* hexagonal diamond Si in P6_3/mmc, no. 194: PBEsol unit cell volume 80.43 Å³, number of atoms in the cell 4